According to r2SCAN+rVV10, Ba3Ga2As4 (C2/m) has a solar absorptance of an opaque sample of 64 %, a visible light transmittance of a 10 nm film of 38 %, a hyperbolic bandwidth of 0.00 eV and a mean imaginary part of the interband dielectric function from 800 to 2500 nm of 2.0.